DFT results

ZrLi [Pm-3m, no. 221]
functional: MACE-MPA-0 (machine-learned potential)
cell volume V: 37.62 Å³
number of atoms in the cell: 2
volume per atom: 18.81 Å³

CaTaNb2O6 [Amm2, no. 38]
functional: PBE
cell volume V (20 atoms): 256.4 Å³

C7H13ClOPdS [P-1, no. 2]
functional: r2SCAN+rVV10
cell volume V: 448.8 Å³
number of formula units Z: 2

Al2W3O12 (aluminium tungstate) [Pbcn, no. 60]
functional: PBE+D3
remark: D3 may have made this false
cell volume V: 1059 Å³
number of atoms in the cell: 68